Task: estimate the r2SCAN+SOC result for RuScGe2 (No. 225).
Answer: unit cell volume (16 atoms) 252.8 Å³ and volume per atom 15.80 Å³

Q: What does r2SCAN give for CdRaP2O7 (No. 2)?
A: The unit cell volume is 310.2 Å³ and the number of atoms in the cell is 22.

Task: estimate the HSE06 result for Lu2O3 (No. 15).
Answer: unit cell volume 1693 Å³ and number of atoms in the cell 120

Q: What does r2SCAN+U+rVV10 give for CoCO3F (No. 2)?
A: The unit cell volume (Z = 12) is 823.0 Å³.

Task: estimate the PET-OMAD-S (machine-learned potential) result for Al4Ga8AsPSb10 (No. 8).
Answer: unit cell volume 1320 Å³ and number of formula units Z 2

Q: What does MACE-MPA-0 (machine-learned potential) give for NiAgAsCl (No. 160)?
A: The unit cell volume (hexagonal axes) is 223.2 Å³, the number of atoms in the cell is 12 and the volume per atom is 18.60 Å³.

Q: What does MACE-MPA-0 (machine-learned potential) give for GaNdO3 (No. 221)?
A: The unit cell volume is 58.51 Å³ and the number of atoms in the cell is 5.

Task: estimate the HISS result for Cu8RhNi (No. 10).
Answer: unit cell volume 119.2 Å³ and number of atoms in the cell 10

Task: estimate the r2SCAN result for V2MoRu (Fm-3m).
Answer: unit cell volume 220.0 Å³ and number of formula units Z 4

Q: What does PW91 give for AlBP2 (No. 160)?
A: The unit cell volume (hexagonal axes) is 394.3 Å³ and the number of formula units Z is 6.

Q: What does r2SCAN give for Al3Co2 (No. 164)?
A: The unit cell volume is 66.90 Å³ and the number of atoms in the cell is 5.

Task: estimate the PBE result for GaAl3N4 (P3m1).
Answer: unit cell volume 87.31 Å³ and number of formula units Z 1